Calculated properties

Compound  Space group  Theory  Result
ErNbC$_{2}$  R-3m  SevenNet-0 (machine-learned potential)  cell volume V (hexagonal axes) 159.7 Å³; number of atoms in the cell 12
In$_{3}$GaN$_{4}$  Pm  GFN1-xTB (tight binding)  cell volume V 128.8 Å³; number of formula units Z 1; volume per atom 16.11 Å³